First-principles data

According to DFT-LDA, AgF2H [R-3m] has a volume of the unit cell (hexagonal axes, Z = 3) of 159.1 Å³.
According to DFT (PBEsol), Ba6ZrSe8 [Fm-3m] has a cell volume V (Z = 4) of 2125 Å³.
At the HSE06 hybrid DFT level, La4Zr4BiPb3 [I4mm] shows a unit cell volume (Z = 2) of 712.8 Å³.
According to BEEF-vdW, Mo3Ir [Pm-3n] has a unit cell volume of 125.0 Å³ and a number of formula units Z of 2.
According to BEEF-vdW, Ta2VMoC4 [R3m] has a unit-cell volume (hexagonal axes) of 252.3 Å³ and a number of formula units Z of 3.
According to PET-OMat-S (machine-learned potential), TaCo5Cu2 [I4/mmm] (remark: doubtful: it relaxed to a cell whose proportions differ from the given one's by over 8%) has a unit cell volume of 188.8 Å³, a number of formula units Z of 2 and a volume per atom of 11.80 Å³.
According to r2SCAN meta-GGA, Ca2N [R-3m] has a conventional cell volume (hexagonal axes) of 215.7 Å³ and a number of atoms in the cell of 9.
According to r2SCAN meta-GGA, CsIF [I4/mmm] has a volume of the conventional unit cell (12 atoms) of 413.5 Å³.
According to r2SCAN meta-GGA, HfTiAl [P63/mmc] has a cell volume V (Z = 2) of 109.2 Å³.
According to DFT (PBEsol), ZrTa3Ge2 [Fmm2] has a volume of the unit cell (Z = 4) of 411.8 Å³.
According to r2SCAN meta-GGA, Cs2TlVF6 [Fm-3m] has a volume of the unit cell (40 atoms) of 784.8 Å³.
At the PET-OMat-S (machine-learned potential) level, TaNbPt2Si2 [Pmn2_1] shows a unit cell volume of 184.3 Å³ and a number of formula units Z of 2.